Computed values

LAK gives Co2AgTi (space group P4/mmm) (remark: doubtful) a calculated band gap of 0.00 eV.